Calculations on Y3C12Sb2 (P-3m1, #164) with rev-vdW-DF2 yield a volume of 13.8 Å³ per atom. With r²SCAN+U+rVV10, we obtain for TlPbMnCl5 (C2/c, #15) a field gradient Vzz (Tl) of 13.3 ×10²¹ V/m², a field gradient's asymmetry (Tl) of 0.29, a field gradient Vzz (Pb) of -18.1 ×10²¹ V/m², a field gradient's asymmetry (Pb) of 0.06, a field gradient Vzz (Mn) of 1.74 ×10²¹ V/m² and a field gradient's asymmetry (Mn) of 0.98.